Computed values

[rVV10] C₂₆H₁₈Se₂ (P-1, triclinic) (remark: doubtful: the cell isn't fully relaxed): unit cell volume = 959.0 Å³, number of formula units Z = 2
[hybrid DFT (HSE06)] In₂IrSr (Cmcm, orthorhombic): unit cell volume = 388.2 Å³, number of atoms in the cell = 16, volume per atom = 24.26 Å³
[r2SCAN+rVV10] Au₄Bi₃Sb (Pm-3m, cubic): unit-cell volume (Z = 1) = 195.8 Å³
[DFT-LDA] Ge3Bi2Se2Te4 (R3m): cell volume (hexagonal axes, 33 atoms) = 894.9 Å³, volume per atom = 27.12 Å³
[DFT (PBE)] AlB₆TiV (R3m, rhombohedral): unit cell volume (hexagonal axes) = 222.2 Å³, number of atoms in the cell = 27
[DFT (r2SCAN)] Pb4SnSTe4 (I4/mmm): unit cell volume (20 atoms) = 661.5 Å³, volume per atom = 33.08 Å³
[vdW-DF3-opt1] TlAg3Al2F10 (Pmm2): volume of the unit cell (16 atoms) = 239.4 Å³, volume per atom = 14.96 Å³
[r2SCAN+rVV10] BAsO3 (R3): unit-cell volume (hexagonal axes) = 199.8 Å³, number of atoms in the cell = 15, volume per atom = 13.32 Å³
[DFT (r2SCAN)] Ge₂O₅W (P2₁, monoclinic): cell volume V = 377.0 Å³, number of formula units Z = 4
[DFT (r2SCAN)] GeHfSc₃Si₇ (Pmm2, orthorhombic): unit cell volume (12 atoms) = 202.0 Å³
[DFT (r2SCAN)] Nb3S4 (Pmma): cell volume V = 248.2 Å³, number of formula units Z = 2
[hybrid DFT (HSE06)] TlCdInBr6 (P312): conventional cell volume (9 atoms) = 323.7 Å³
[PET-OMat-S (machine-learned potential)] AlBPSb (Fmm2, orthorhombic): unit cell volume (Z = 16) = 1250 Å³
[vdW-DF2] Mo₃Nb₂Ti (Cmm2, orthorhombic): volume of the conventional unit cell = 211.7 Å³, number of formula units Z = 2
[r2SCAN+rVV10] C8H10CdClN5O2S2 (P21): volume of the unit cell (58 atoms) = 626.4 Å³
[DFT (PBEsol)] LiPbRhTi (F-43m, cubic): volume of the unit cell (Z = 4) = 252.1 Å³
[r2SCANh] delta-titanium nitride: volume of the conventional unit cell (8 atoms) = 75.12 Å³
[DFT (PBEsol)] C₂LaY (Pmn2₁, orthorhombic): unit-cell volume (Z = 2) = 160.7 Å³
[DFT (r2SCAN)] Na₃O₆Rh₂Sc (C2/m, monoclinic): conventional cell volume (Z = 2) = 262.8 Å³
[SevenNet-0 (machine-learned potential)] Au₃Mn₂ (I4/mmm, tetragonal) (remark: not the ground state): conventional cell volume = 169.6 Å³, number of formula units Z = 2, volume per atom = 16.96 Å³
[Stillinger-Weber (force field)] CdHgS₄Zn₂ (Ama2, orthorhombic): volume of the conventional unit cell = 713.0 Å³, number of formula units Z = 4
[DFT (PBEsol)] Cu₂Lu₂S₅ (P4₂/m, tetragonal): conventional cell volume = 338.3 Å³, number of atoms in the cell = 18
[DFT (r2SCAN)] GeSi₃TiW (C2, monoclinic): cell volume V (Z = 2) = 169.6 Å³
[PBE+D3(BJ)] BiS₃Sb₃Te₃ (Cm, monoclinic): volume of the conventional unit cell = 554.7 Å³, number of atoms in the cell = 20
[DFT (PBE)] AgAlCoTi (P4mm, tetragonal): unit cell volume (4 atoms) = 58.58 Å³, volume per atom = 14.64 Å³
[r2SCAN+rVV10] ClHY (P4/nmm, tetragonal): conventional cell volume (Z = 2) = 101.0 Å³
[OFR2] Ga₂Ir₂La (I4/mmm, tetragonal): volume of the unit cell = 184.0 Å³, number of formula units Z = 2
[DFT (r2SCAN)] Au₂Pd₁₀SSe (I4/mmm, tetragonal): cell volume V = 447.1 Å³, number of formula units Z = 2, volume per atom = 15.97 Å³
[r2SCAN+rVV10] ordered Ba₀.₅Ca₀.₅Te (R3m, rhombohedral): cell volume V (hexagonal axes, 12 atoms) = 447.0 Å³
[r2SCAN+rVV10] calcium pyroantimonate (Imma, orthorhombic): cell volume = 554.8 Å³, number of formula units Z = 4
[SG4] Pb3SnS4 (R-3m): conventional cell volume (hexagonal axes) = 599.3 Å³, number of formula units Z = 3
[r2SCAN+D3(BJ)] MoReS₂Te₂ (P-6m2, hexagonal): unit cell volume (6 atoms) = 129.7 Å³